Calculated properties

| Formula | Space group | Case | Method | Remark | Result | experiment |
|---|---|---|---|---|---|---|
| Au3Ca4Rh | No. 166 | - | r2SCAN | - | B0 59 GPa | - |
| As4HgMgSn2 | No. 82 | Sn-site Sb, Wyckoff position 2d (0, 0.5, 0.75), growth conditions most favorable for the defect | r2SCAN+rVV10 with HSE06 band edges | - | defect formation energy E^f for a mid-gap Fermi level 0.46 eV | - |
| Cd4Pb2Se3Te3 | No. 8 | - | PET-OMat-S (machine-learned potential) | - | mean atomic volume 35.4 A^3/atom | - |
| CaFeMgNaO12Si4 | No. 5 | - | r2SCAN+U | - | maximum spin moment within an atomic sphere 4.03 μ_B | - |
| HfSe3Sn | No. 62 | - | r2SCAN+rVV10 | - | mean atomic volume 26.8 A^3/atom | - |
| GaAl3Sb4 | I-42m | - | PBEsol | - | B0 53 GPa | - |
| BePb11Sn4Te16 | No. 1 | - | HSEsol | - | mean atomic volume 32.8 A^3/atom | - |
| Ni2SnZn | No. 225 | - | r2SCAN | - | CIELAB lightness L* 71; color coordinate a* -9; CIELAB b* 1; CIE 1976 a,b chroma 10 | - |
| cubic Gd2O3 (110)/cubic GaSb (110) interface | - | - | r2SCAN+rVV10 | - | work of separation W_sep 0.584 J/m²; minimum interfacial distance 1.87 Å; interface dipole potential step ΔV -1.41 eV | - |
| Ca2PtSe | P4/mmm | - | PBEsol | doubtful | hole effective mass (harmonic mean over directions) 0.485 m0 | - |
| rutile-type iridium(IV) oxide | - | - | r2SCAN | without LO-TO splitting | highest optical phonon frequency at Γ 755 cm⁻¹ | highest zone-centre phonon 752 cm⁻¹ (rutile, A1g, highest of Raman-active modes only, Raman scattering) |
| ZnNi2TeO6 | Pnnm | - | r2SCAN+U | - | conduction-band effective mass 0.36 m0 | - |
| CuF6Ge | No. 147 | - | r2SCAN | doubtful | electron spin polarization in an energy window around EF -37.76 %; largest on-site spin moment 1.011 μ_B; total energy with respect to the R-3-ordered phase 191.7 meV/atom | - |
| crystalline MoVN2 on amorphous ZrO2 with 2 O/nm² between them | - | - | r2SCAN with HSE06 band edges | a learned potential made the glass; doubtful | barrier height ΦBp 3.512 eV | - |
| K2NaNpO4 | P2/m | - | r2SCAN+U | - | magnitude of the Np spin magnetic moment with spin-orbit coupling 1.63 μ_B; net spin moment with SOC 1.90 μB per formula unit | - |
| GaInS5Te | No. 1 | - | PBEsol | - | minimum optical phonon frequency ω_min at the Γ point (imaginary modes negative) 51.03 cm⁻¹ | - |
| tribasic barium phosphate | No. 14 | - | r2SCAN | - | conduction-band effective mass 0.59 m0 | - |
| Cl8Cu2KV | No. 2 | - | HSE06 | - | calculated smallest valence-to-conduction band separation at the same k-point 0.86 eV | - |
| BaIrMg | No. 129 | - | r2SCAN | - | D(EF) 0.53 per eV per atom | - |
| O9SrV4 | No. 85 | absolute temperature 300 K | r2SCAN+U | - | cubic force at classical thermal amplitudes (% of harmonic) 16; four-phonon scattering as a percentage of all scattering of heat-carrying phonons 6; percent of lattice heat conduction due to interband phonon tunneling 6 | - |
| Ag5AlGa | No. 63 | - | r2SCAN | - | width of the photon-energy range with hyperbolic dispersion 0.00 eV; mean imaginary dielectric constant ε₂ due to interband transitions at wavelengths of 800 to 2500 nm 48 | - |
| cubic BAs | F-43m | Be on B's site next to a vacancy of B | HSE06 | at or just beyond a band edge in HSE06 | trap level Et − Ev (1+/0) -0.06 eV; trap depth Ec − Et (1+/0) 1.89 eV | - |
| hexagonal LiO (0001)/tetragonal Cu2CdSiTe4 (103) interface | - | - | r2SCAN+rVV10 | - | work of separation W_sep 0.366 J/m²; minimum interfacial distance 2.77 Å; interface dipole potential step ΔV -0.694 eV | - |
| Al3As2Sb | No. 156 | - | PET-OMat-S (machine-learned potential) | - | minimum optical phonon frequency ω_min at the Γ point (imaginary modes negative) 51.70 cm⁻¹; average lattice thermal conductivity at 300 K 31.04 W m⁻¹ K⁻¹; lattice thermal conductivity κ⊥ (normal to c) at 300 K 35.66 W m⁻¹ K⁻¹; lattice thermal conductivity in the c direction at 300 K 21.79 W m⁻¹ K⁻¹; directionally averaged lattice thermal conductivity at 300 K without isotope scattering 31.36 W m⁻¹ K⁻¹ | - |
| zinc monoselenide | No. 216 | Br_i diffusion, zinc-blende, q=-1 | r2SCAN | - | migration barrier for 3D diffusion 0.32 eV | - |
| InTe4Tl2U | No. 10 | - | r2SCAN+rVV10 | - | Vzz at the In nucleus 6.90 ×10²¹ V/m²; electric field gradient asymmetry η at the indium nucleus 0.12; In quadrupolar coupling constant CQ (absolute value) 129 MHz; max. NQR freq. (In) 21.5 MHz | - |
| trigonal bismuth(III) fluoride | - | - | r2SCAN | - | calculated E_gap 5.93 eV | - |
| cubic barium difluoride | - | Ba self-interstitial | DD-RSH-CAM | further charges may be stable | trap level Et − Ev (2+/1+) 10.08 eV; trap depth Ec − Et (2+/1+) 2.38 eV; trap level Et − Ev (1+/0) 10.49 eV; trap depth Ec − Et (1+/0) 1.97 eV | - |
| Bi4O11Ta2 | No. 2 | - | r2SCAN | - | lattice thermal conductivity κa at 300 K from r2SCAN BTE calculations 1.45 W m⁻¹ K⁻¹; lattice contribution to the thermal conductivity along b at 300 K (Boltzmann transport, r2SCAN meta-GGA) 1.91 W m⁻¹ K⁻¹; phonon thermal conductivity along the c axis at 300 K from r2SCAN Boltzmann transport calculations 1.30 W m⁻¹ K⁻¹; Λ at κ_cum/κL = 0.5 (r2SCAN phonon BTE, 300 K) 9.5 nm; mean κ_lat at 300 K with no phonon–isotope scattering (r2SCAN phonon BTE) 1.55 W m⁻¹ K⁻¹; 4ph scattering rate Γ_4ph normalised by the total rate for heat-carrying modes at 300 K (BTE with r2SCAN force constants) 15.6 % | - |
| Co2Ge3Nb3W | No. 38 | - | HISS | - | calculated E_gap 0.00 eV | - |
| Ca2In9La | No. 123 | - | r2SCAN | - | shear modulus μ 26.8 GPa; Young's modulus 67.4 GPa; Poisson coefficient 0.26; theoretical density 6.63 g/cc; bulk modulus 46.6 GPa; AU 0.11 | - |
| Ag2Au5La5 | No. 12 | - | r2SCAN | - | N(EF) with SOC 0.63 per eV per atom | - |